Simulation summary

Q: What does DFT (r2SCAN) give for the alpha-Zn2V2O7(001) surface (Zn termination above O)?
A: The tensile surface stress averaged over directions is -1.4 N/m.

Task: estimate the DFT (r2SCAN) result for the Co2GaAl(110) surface (Fm-3m) (Co2GaAl termination above Co2GaAl).
Answer: tensile surface stress averaged over directions 2.4 N/m

Task: estimate the DFT (r2SCAN) result for the (10-11) surface of Sr3MnN3 (P63/m) (ending in Sr over SrN).
Answer: tensile surface stress averaged over directions -0.1 N/m

Q: What does DFT (r2SCAN) give for the Y2B5(111) surface (P2_1/c) (2 B termination above 3 Y)?
A: The tensile surface stress averaged over directions is 1.4 N/m.